Computed values

Q: What does vdW-DF-cx give for AsSbSn₂Sr (space group C2/m)?
A: The unit cell volume is 593.6 Å³ and the number of formula units Z is 4.

Q: What does PET-OMAD-S (machine-learned potential) give for AuCuNb₂Sc₂ (space group Cm)?
A: The cell volume V (Z = 2) is 213.2 Å³ and the volume per atom is 17.76 Å³.

Task: estimate the PET-OMat-S (machine-learned potential) result for potassium tantalate (space group R-3).
Answer: unit cell volume (hexagonal axes) 474.3 Å³ and number of atoms in the cell 30

Task: estimate the optB88-vdW result for chalcopyrite CdGeAs2 (space group I-42d).
Answer: unit cell volume (16 atoms) 416.8 Å³

Task: estimate the MACE-MPA-0 (machine-learned potential) result for AgCdCuSe₂SiTe₂ (space group P1).
Answer: conventional cell volume 221.6 Å³ and number of atoms in the cell 8

Q: What does PBEsol give for O₂Sc₃Se₂ (space group C2/m)?
A: The cell volume (Z = 2) is 225.5 Å³ and the volume per atom is 16.11 Å³.

Task: estimate the r2SCAN result for InPdSc₂ (space group F-43m).
Answer: unit-cell volume (Z = 4) 309.9 Å³

Task: estimate the PET-OMat-S (machine-learned potential) result for AlAs₂Ga (space group F-43m).
Answer: volume of the unit cell (64 atoms) 1515 Å³ and volume per atom 23.68 Å³

Task: estimate the r2SCAN+rVV10 result for BaBiO2Cl (space group Cmcm).
Answer: unit-cell volume 430.3 Å³ and number of formula units Z 4

Q: What does PET-OMAD-S (machine-learned potential) give for Li₆O₈SiW (space group Pm)?
A: The volume of the conventional unit cell is 168.3 Å³ and the number of atoms in the cell is 16.

Task: estimate the r2SCAN result for WMoPt3 (space group C2/m).
Answer: unit cell volume 305.8 Å³ and number of formula units Z 4

Task: estimate the r2SCAN+U result for Ce₂Cl₃N (space group Ibam).
Answer: unit cell volume (24 atoms) 577.9 Å³

Q: What does r2SCAN give for FePd₄ (space group I4/m)?
A: The unit-cell volume (10 atoms) is 145.2 Å³.

Q: What does r2SCAN give for Mo₃Ta₅ (space group P4/mmm)?
A: The conventional cell volume (8 atoms) is 136.3 Å³.

Q: What does r2SCAN+rVV10 give for Cs₅InS₄ (space group I-4)?
A: The unit cell volume is 793.2 Å³ and the number of formula units Z is 2.

Q: What does MACE-MPA-0 (machine-learned potential) give for K3CO3F (space group R-3c)?
A: The volume of the conventional unit cell (hexagonal axes, 48 atoms) is 821.9 Å³.

Q: What does HSE06 give for AlH₆Lu (space group R-3m)?
A: The conventional cell volume (hexagonal axes) is 193.8 Å³, the number of formula units Z is 3 and the volume per atom is 8.075 Å³.

Q: What does PBE give for calcium titanate (space group P4mm)?
A: The unit cell volume (Z = 1) is 63.97 Å³.

Q: What does r2SCAN+rVV10 give for GeSb₂SnTe₅ (space group R3m)?
A: The unit cell volume (hexagonal axes, Z = 3) is 858.9 Å³ and the volume per atom is 31.81 Å³.

Task: estimate the r2SCAN result for Ba₂GePt₃Sn₄ (space group P-4m2).
Answer: unit-cell volume (10 atoms) 247.5 Å³

Task: estimate the MACE-MPA-0 (machine-learned potential) result for SnZr5N8 (space group R-3m).
Answer: unit cell volume (hexagonal axes) 580.2 Å³, number of atoms in the cell 42 and volume per atom 13.81 Å³

Task: estimate the PBEsol result for GaN₅Sc₂Y₂ (space group R3m).
Answer: cell volume (hexagonal axes) 361.5 Å³ and number of formula units Z 3

Q: What does r2SCAN+rVV10 give for Bi₂Ca₃O (space group Cmcm)?
A: The unit-cell volume (Z = 4) is 631.7 Å³.

Task: estimate the PBEsol result for CdHg₂Mg₃S₆ (space group C2/m).
Answer: cell volume 572.6 Å³, number of formula units Z 2 and volume per atom 23.86 Å³

Q: What does PET-OMat-S (machine-learned potential) give for Ba2PdLi3Ga4 (space group P-4m2)?
A: The unit-cell volume is 236.9 Å³, the number of atoms in the cell is 10 and the volume per atom is 23.69 Å³.

Task: estimate the PBEsol result for lithium oxide (space group Fm-3m).
Answer: cell volume V (Z = 4) 96.42 Å³ and volume per atom 8.035 Å³

Task: estimate the r2SCAN result for As₄CoCuFe₄ (space group I-4).
Answer: volume of the conventional unit cell 297.4 Å³ and number of atoms in the cell 20

Task: estimate the SevenNet-0 (machine-learned potential) result for N₂NbTa (space group P3m1).
Answer: conventional cell volume 53.34 Å³, number of formula units Z 1 and volume per atom 13.33 Å³

Q: What does HSEsol give for chromium monoboride (space group Cmcm)?
A: The unit cell volume (8 atoms) is 65.20 Å³ and the volume per atom is 8.150 Å³.

Q: What does PBEsol give for Al₂N₃Sc (space group Cm)?
A: The volume of the unit cell (24 atoms) is 279.4 Å³ and the volume per atom is 11.64 Å³.

Task: estimate the LDA result for zinc-blende mercury selenide (space group F-43m).
Answer: unit cell volume (Z = 4) 223.8 Å³ and volume per atom 27.98 Å³

Q: What does r2SCAN give for Al₂AsIr₅NaZn₂ (space group P4/nmm)?
A: The cell volume V is 339.0 Å³ and the number of formula units Z is 2.